{"compound": "Al6HfTi", "space_group": "P4/mmm", "method": "r²SCAN", "ε_2 at 0.5 eV excluding the intraband (Drude) term": 51, "ε_2 at 0.75 eV excluding the intraband (Drude) term": 41, "ε_2 at 1 eV excluding the intraband (Drude) term": 22, "ε_2 at 1.25 eV excluding the intraband (Drude) term": 15, "ε_2 at 1.5 eV excluding the intraband (Drude) term": 12, "ε_2 at 2 eV excluding the intraband (Drude) term": 13}
{"compound": "two-layer pseudowollastonite (CaSiO3)", "space_group": "C2/c", "method": "r²SCAN", "shortest Si–O distance [angstrom]": 1.59, "shortest Ca–O distance [angstrom]": 2.27}
{"compound": "Zr2InC MAX phase", "space_group": "P63/mmc", "system": "neutral Zr vacancy, Zr-rich", "method": "r²SCAN", "formation energy without structural relaxation [eV]": 5.89, "net moment change [μB]": 0.0}
{"compound": "AgCu4Ga2LiS8", "space_group": "Amm2", "method": "PET-OMat-S (machine-learned potential)", "transverse wave speed c_T in a polycrystalline solid [km s⁻¹]": 1.934, "θ_D from the mean sound velocity [K]": 242.6}
{"compound": "Mn4Co3Po", "space_group": "P4mm", "method": "r²SCAN", "calculated density [g cm⁻³]": 7.85, "energy of cohesion [eV/atom]": 3.74, "density of states at the Fermi level [per eV per atom]": 0.377}
{"compound": "CoF4Se2Y2", "space_group": "Pm", "method": "r2SCAN+rVV10", "magnetic moment per atom [μB per atom]": 0.0}
{"compound": "C14H12Cl2OS", "space_group": "P1", "method": "r2SCAN+rVV10 shifted to the HSE06 gap", "refractive index n at 57° from [010] (λ = 589 nm)": 1.77, "refractive index n at 41° from [010] (λ = 589 nm)": 1.81, "n (λ = 589 nm, E at 19° to c)": 1.92}
{"compound": "copper sulfate", "space_group": "P2_1/m", "method": "r2SCAN+rVV10", "rms displacement u_rms of O along [100] at T = 298 K [angstrom]": 0.128, "RMS atomic displacement (O, b axis, 298 K) [angstrom]": 0.136, "rms displacement of O along c at 298 K [angstrom]": 0.131}